Calculated properties

Crystal  Symmetry  Functional  Result
tetragonal V₆MoFe  P4/mmm  PBEsol  unit cell volume (8 atoms) 101.9 Å³; volume per atom 12.74 Å³
cubic CoCuAl  F4̄3m  SevenNet-0 (machine-learned potential)  unit cell volume (Z = 4) 176.2 Å³
ZnTe (zinc telluride)  -  bond-order (force field)  unit-cell volume (Z = 4) 219.1 Å³
tetragonal Ta₃Cd₂  I4/mmm  r²SCAN  unit-cell volume (10 atoms) 192.1 Å³
delta-NaAsSe₂  -  revPBE  volume of the conventional unit cell (Z = 16) 1963 Å³
monoclinic MgAu₂SnSe₄  C2/m  PET-OMAD-S (machine-learned potential)  volume of the unit cell (16 atoms) 370.0 Å³; volume per atom 23.12 Å³
SrBeSbH  P3m1  PET-OMAD-S (machine-learned potential)  volume of the unit cell (4 atoms) 73.53 Å³
tetragonal MgScTe₂I  I4̄m2  PBEsol  cell volume (10 atoms) 337.0 Å³
orthorhombic Ti₅Pd  Cmmm  HSE03  unit cell volume (12 atoms) 197.4 Å³; volume per atom 16.45 Å³
rhombohedral CdZnTeSe  R3m  LDA  unit cell volume (hexagonal axes) 328.9 Å³; number of formula units Z 3; volume per atom 27.41 Å³
tetragonal ThOS (thorium oxysulfide)  P4/nmm  HSE06  unit cell volume (Z = 2) 105.7 Å³; volume per atom 17.62 Å³
rhombohedral Na₂Ca(CO₃)₂  R3̄  r²SCAN  volume of the conventional unit cell (hexagonal axes) 394.0 Å³; number of atoms in the cell 33; volume per atom 11.94 Å³
orthorhombic ScLuAl₂O₆  Pmma  PBE  volume of the conventional unit cell (Z = 2) 198.9 Å³
tetragonal Ba₃Zr₂NbO₉  P4/mmm  SevenNet-0 (machine-learned potential)  cell volume V 226.4 Å³; number of formula units Z 1
rhombohedral Bi₃Se₄  R3̄m  rev-vdW-DF2  conventional cell volume (hexagonal axes) 611.5 Å³; number of atoms in the cell 21; volume per atom 29.12 Å³
orthorhombic NaAlZr₂N₄  Cmcm  r2SCAN+rVV10  unit cell volume (Z = 4) 410.6 Å³